At the r2SCAN+rVV10 level, CaCl12Cr3Rb4 (space group R-3) shows a magnetic moment per formula unit of 12.0 μB.
According to HSEsol, orthorhombic N2SnZn (space group Pna21) has a total magnetic moment per formula unit of 0.00 μB.